## S2 Se4 Ta2 W1 in P3m1, no. 156
rev-vdW-DF2 results
formation energy from the elements: -0.80 eV per atom

## Ba1 O4 Sn3 in P-62c, no. 190, Cl interstitial
r2SCAN, against HSE06's band edges results
acceptor transition level relative to the valence band maximum: 1.16 eV
distance of the deepest charge transition level from the closer band edge: 1.16 eV